HSE06 + SOC gives the In0.4375Ga0.5625As0.75Sb0.25–GaAsSb (Sb content 68.75%) heterointerface, pseudomorphic on InP(110) an electron barrier from the first layer into the second of 0.495 eV, a hole barrier from the first layer into the second of -0.275 eV, a computed first layer's gap of 0.473 eV and a computed second layer's gap of 0.693 eV.

HSE06 hybrid DFT gives CeTh2N4 (Pbam) a computed band gap of 1.9 eV.

r²SCAN with HSE06 band edges gives the Ga vacancy (VGa) in Ga3AlP4 (P-43m, no. 215) a transition level above valence band (-2/-3) of 1.42 eV and a transition level below conduction band (-2/-3) of 0.88 eV.

r²SCAN shifted to the HSE06 gap gives Pa(SO4)2I (P-3m1, no. 164) a refractive index at 589 nm (across c) of 1.97 and a refractive index at 589 nm (along c) of 2.53.

HSE06 hybrid DFT predicts that MnVS4 (C2/m) has a computed band gap of 0.0 eV.

r2SCAN meta-GGA gives BeAs2 (C2/c, no. 15) a rms displacement at 298 K (Be, a) of 0.090 Å, a rms displacement at 298 K (Be, b) of 0.090 Å, a rms displacement at 298 K (Be, c) of 0.090 Å, a rms displacement at 298 K (As, a) of 0.077 Å, a rms displacement at 298 K (As, b) of 0.077 Å and a rms displacement at 298 K (As, c) of 0.077 Å.

r2SCAN meta-GGA gives Ag3Au4Ge (I4/mmm, no. 139) an interband ε2 (0.5 eV) of 89, an interband ε2 (0.75 eV) of 39, an interband ε2 (1 eV) of 37, an interband ε2 (1.25 eV) of 37, an interband ε2 (1.5 eV) of 22 and an interband ε2 (2 eV) of 15.

r2SCAN meta-GGA predicts that Pb4Zn3Se7 (R3m, no. 160) (remark: doubtful: it includes the strain energy of another functional's geometry) has an energy of formation of -0.6 eV/atom.

evGW0@r²SCAN gives ScGe2InSeS4 (Cm, no. 8) a computed band gap of 0.6 eV.

r2SCAN meta-GGA gives Y2Al3Ge2 (C2/m) a colour CIELAB (L*) of 80, a colour CIELAB (a*) of 0.00, a colour CIELAB (b*) of -2 and a colour CIELAB (C*) of 2.

HSE06 hybrid DFT gives the (101) surface of RhSn2 (I4/mcm) (6.4 Å film) a work function of 4.3 eV.

r2SCAN meta-GGA gives Rh2AuSi4 (R-3m) an electrons per atom (filled shells, Rh 4d) of 8.4, a band centre from the Fermi level (filled shells, Rh 4d) of -3.79 eV, an electrons per atom (filled shells, Au 5d) of 9.5, a band centre from the Fermi level (filled shells, Au 5d) of -5.43 eV, an electrons per atom (filled shells, Si 3p) of 2.7 and a band centre from the Fermi level (filled shells, Si 3p) of -4.26 eV.